According to DFT-PBE, CuAgAl$_2$S$_2$Se$_2$ [#1] has a volume of the conventional unit cell of 174.7 Å³, a number of atoms in the cell of 8 and a volume per atom of 21.84 Å³.
At the DFT-r2SCAN level, monoclinic Cs3RbLi2P2 [Pm] shows a volume of the unit cell of 276.5 Å³ and a number of formula units Z of 1.
At the r2SCAN+rVV10 level, CaCuP [#194] shows a unit cell volume (6 atoms) of 108.7 Å³.
According to HSE12s, Zr$_2$BTe [#166] has a cell volume V (hexagonal axes, 12 atoms) of 231.1 Å³.
According to DFT-r2SCAN, YGaN2 [I-42d] has a cell volume V (Z = 4) of 212.7 Å³.
At the r2SCAN+D3(BJ) level, WS$_2$ [#166] shows a unit cell volume (hexagonal axes, Z = 3) of 161.2 Å³.
According to DFT-r2SCAN, YCuZnP$_2$ [#10] has a unit cell volume of 176.4 Å³ and a number of formula units Z of 2.
At the r2SCAN+rVV10 level, W$_2$TiMoS$_8$ [#156] shows a unit cell volume (Z = 1) of 220.3 Å³ and a volume per atom of 18.36 Å³.
According to DFT (LDA), InGaSe$_2$ [#156] has a unit-cell volume of 206.8 Å³, a number of formula units Z of 2 and a volume per atom of 25.85 Å³.
At the r2SCAN+rVV10 level, Sn4TeS3 [Pmn21] shows a cell volume V of 447.8 Å³ and a number of formula units Z of 2.
According to DFT-r2SCAN, orthorhombic Br2 Cl2 F4 K1 Rb3 [Amm2] has a unit cell volume of 602.7 Å³ and a number of formula units Z of 2.
At the DFT-r2SCAN level, Na$_2$NiP$_2$ [#63] shows a unit cell volume of 384.8 Å³ and a number of atoms in the cell of 20.